r2SCAN run on tetragonal NdMnSiH (P4/nmm) finished: volume of the conventional unit cell (Z = 2) = 129.8 Å³, volume per atom = 16.22 Å³
MACE-MPA-0 (machine-learned potential) run on trigonal In6PAs5 (P3m1) finished: volume of the unit cell = 350.0 Å³, number of atoms in the cell = 12, volume per atom = 29.17 Å³
PBE+D3(BJ) run on Sb4Se3S3 (Pmn21) finished: unit cell volume = 500.5 Å³, number of formula units Z = 2
r2SCAN run on ScB2C2 (Pbam) finished: unit cell volume (Z = 4) = 184.6 Å³
PBEsol run on tetragonal CuInSiSe4 (I-4) finished: cell volume V (14 atoms) = 341.3 Å³
r2SCAN run on orthorhombic Hf5Ti2N8 (Cmmm) finished: unit cell volume (Z = 2) = 351.3 Å³
PET-MAD-S 1.6 (machine-learned potential) run on orthorhombic Sc2Si3 (Immm) finished: volume of the conventional unit cell = 171.0 Å³, number of atoms in the cell = 10
r2SCAN+rVV10 run on monoclinic MoTeO2F6 (Cm) finished: unit cell volume (Z = 2) = 301.8 Å³
r2SCAN+rVV10 run on orthorhombic Ba2NiZrS5 (Cmc2_1) finished: volume of the conventional unit cell = 879.1 Å³, number of atoms in the cell = 36
MS-PBEl run on monoclinic MgZn2CdTe4 (Pm) finished: unit-cell volume = 255.2 Å³, number of atoms in the cell = 8
r2SCAN run on Ba2InOsO6 (Fm-3m) finished: unit cell volume (Z = 4) = 558.8 Å³
PBE run on orthorhombic MnCoPdNi (Pmm2) finished: unit cell volume = 51.31 Å³, number of formula units Z = 1
r2SCAN run on hexagonal TiMo2CN2 (P-6m2) finished: cell volume (6 atoms) = 59.94 Å³
r2SCAN+rVV10 run on cubic Cs3NaAg2Si3Te9 (P2_13) finished: cell volume V = 2780 Å³, number of formula units Z = 4
SevenNet-0 (machine-learned potential) run on alpha-LiGaO2 finished: cell volume (hexagonal axes) = 110.3 Å³, number of atoms in the cell = 12
LDA run on bcc Nb finished: cell volume V = 34.03 Å³, number of atoms in the cell = 2, volume per atom = 17.01 Å³
r2SCAN+rVV10 run on orthorhombic Hg2CdTeSe2 (Imm2) finished: volume of the unit cell (12 atoms) = 368.4 Å³
PET-OMAD-S (machine-learned potential) run on rhombohedral K2CaC2O6 (R-3m) finished: volume of the unit cell (hexagonal axes, Z = 3) = 449.9 Å³
PBEsol run on rhombohedral SnSi4C5 (R3m) finished: unit cell volume (hexagonal axes, 30 atoms) = 342.2 Å³, volume per atom = 11.41 Å³
PET-OMat-S (machine-learned potential) run on trigonal Mg3Cd2ZnSe6 (P3m1) finished: unit cell volume = 328.6 Å³, number of atoms in the cell = 12, volume per atom = 27.38 Å³
r2SCAN+U run on monoclinic CaNiAs2O7 (P2_1/c) finished: unit cell volume = 570.2 Å³, number of atoms in the cell = 44
HSE06 run on LiZn2ScO4 (I-4) finished: cell volume (Z = 2) = 194.2 Å³, volume per atom = 12.14 Å³
HSEsol run on rhombohedral Y3SbO6 (R3) finished: cell volume V (hexagonal axes) = 896.4 Å³, number of formula units Z = 6, volume per atom = 14.94 Å³
r2SCAN+rVV10 run on monoclinic BaAg2SiTe2S2 (C2) finished: unit cell volume = 429.9 Å³, number of formula units Z = 2, volume per atom = 26.87 Å³